formula  space group  case  theory  remark  result
Tl4SnS4  P2_1/c, No. 14  -  r2SCAN+rVV10  -  bulk over shear modulus 2.46; longitudinal sound speed 2.38 km/s; transverse sound speed 1.22 km/s; mean sound speed 1.37 km/s; Debye temperature 134 K; minimum lattice thermal conductivity 0.29 W/(m K)
Rb2PaI2Cl4  I4/mmm, No. 139  -  r2SCAN+rVV10  -  electron density of states mass 17 m_e; effective density of conduction states at 300 K 1.8e+21 per cm³; distance to the next conduction band of its spin 0.09 eV; hole density of states mass 23 m_e; effective density of valence states at 300 K 2.7e+21 per cm³; distance to the next valence band of its spin 2.27 eV
aluminum sulfide  I4_1/amd, No. 141  T = 300 K  r²SCAN  -  lattice thermal conductivity within one 100 nm grain (a) 3.9 W/(m K); lattice thermal conductivity within one 100 nm grain (b) 3.9 W/(m K); lattice thermal conductivity within one 100 nm grain (c) 3.1 W/(m K)
potassium zirconate  Pnma, No. 62  holes in the valence band  HSE06 + spin-orbit coupling  -  highest power factor over relaxation time (300 K) 9.7 ×10¹⁰ W/(m K² s); highest power factor over relaxation time (600 K) 16 ×10¹⁰ W/(m K² s); highest power factor over relaxation time (900 K) 19 ×10¹⁰ W/(m K² s)
tungsten diarsenide  C2/m, No. 12  -  r²SCAN  -  elastic constant (C11) 333 GPa; elastic constant (C12) 72.4 GPa; elastic constant (C13) 94.0 GPa; elastic constant (C22) 243 GPa; elastic constant (C23) 111 GPa; elastic constant (C33) 321 GPa
Sr2Al6O11  Pnnm, No. 58  -  r²SCAN  -  bulk over shear modulus 1.74; longitudinal sound speed 7.58 km/s; transverse sound speed 4.33 km/s; mean sound speed 4.81 km/s; Debye temperature 628 K; minimum lattice thermal conductivity 1.7 W/(m K)
LiY2Os  Fm-3m  -  r²SCAN  -  formation energy -0.20 eV/atom
olivine MnFeSiO4  -  -  r2SCAN+U  -  formation energy -2.36 eV/atom
vanadium ditelluride  P-3m1, No. 164  +1.2% [1-100]/[0001] shear strain  mBEEF  doubtful: the cells may be in different spin or electronic states, so their differences needn't come from the stated change  density of states within about 0.2 eV of the Fermi level 0.625 states/eV per atom; mean Fermi velocity 2.972 10⁵ m/s; spin polarisation near the Fermi level 65.29 %; largest spin moment on one atom 1.803 μB
Y8C3NSe3  R-3m  -  r²SCAN  -  bulk modulus 99 GPa
C4H20Cl4CoN2O4  P-1, No. 2  -  HSE06  -  calculated least direct gap 4.91 eV
Ba2GaAsO  P2_1/m, No. 11  -  r2SCAN+rVV10 shifted to the HSE06 gap  -  refractive index at long wavelengths 3.25; electronic permittivity 10.5; refractive index at 589 nm 3.10; birefringence at long wavelengths 0.651; birefringence at 589 nm 1.029; onset of direct absorption at 1 per μm 0.50 eV